First-principles data

B4NP2As in P3m1 by WC → volume of the conventional unit cell 87.07 Å³, number of atoms in the cell 8
C15 SrIr$_2$ by PET-OMat-S (machine-learned potential) → unit cell volume 465.8 Å³, number of formula units Z 8